DFT results

| formula | symmetry | functional | resistivity times mean free path along worst axis [×10⁻¹⁶ Ω m²] |
|---|---|---|---|
| Au<sub>13</sub>Ag<sub>3</sub> | No. 38 | r2SCAN meta-GGA | 10.5 |
| YMg2Pt3 | P4/mmm | r2SCAN meta-GGA | 17.0 |